[DFT (r2SCAN)] La2TaPt4Ge3 (P-4m2, #115): 5d-projected electron count per Pt site in the occupied bands = 8.9, mean energy of the filled platinum 5d states measured from the Fermi level = -4.06 eV, 4s-projected electron count per Ge site in the occupied bands = 1.4, mean energy of the filled germanium 4s states measured from the Fermi level = -9.34 eV, 4p-projected electron count per Ge site in the occupied bands = 2.9, mean energy of the filled germanium 4p states measured from the Fermi level = -3.76 eV
[DFT (r2SCAN)] MgMoO4 (magnesium molybdate) (P2/c, #13): DOS effective mass md* of the conduction band = 4.3 m0, conduction band effective density of states Nc at room temperature = 2.2e+20 per cm³, CB1–CB2 separation = 0.61 eV, effective mass of a hole (m*h) = 2.8 m0, valence band DOS mass = 4.8 m0, NV (300 K) = 2.7e+20 per cm³
[DFT (r2SCAN)] Li7CmO6 (P1, #1): DOS effective mass md* of the conduction band = 5.6 m0, conduction band effective density of states Nc at room temperature = 3.3e+20 per cm³, splitting between the lowest CB and the next like-spin CB = 0.13 eV, energy separation to the opposite-spin conduction band minimum = 1.92 eV, effective mass of a hole (m*h) = 2.4 m0, valence band DOS mass = 2.5 m0
[DFT (r2SCAN)] YRu4Sn6 (I-42m, #121): superconducting pairing gap = 0.11 meV, London penetration depth λL = 160 nm, coherence length = 220 nm, electronic specific heat coefficient γ including electron-phonon enhancement = 25 mJ/(K² mol of formula units), total density of states at EF (spin up + spin down) = 0.65 per eV per atom, plasma frequency = 1.5 eV
[optB88-vdW] LaScCu4 (Cmmm, #65), Ni_Cu center, substitution level 1/16 (remark: doubtful: it includes the strain energy of another functional's geometry): ΔE_sub = -0.27 eV
[r²SCAN+SOC] NbVPd2 (P4/mmm, #123): magnetic anisotropy ΔE = 0.061 meV per magnetic atom
[DFT (r2SCAN)] La3Co2B2N3 (I4/mmm, #139): lightness (L*) = 70, CIELAB a* = 1, CIELAB yellow-blue coordinate b* = 6, CIE 1976 a,b chroma = 6
[DFT (r2SCAN)] ScTaFeCo (P4mm, #99): absolute local spin moment on Sc including SOC = 0.24 μ_B, absolute local spin moment on Fe including SOC = 1.41 μ_B, absolute local spin moment on Co including SOC = 1.37 μ_B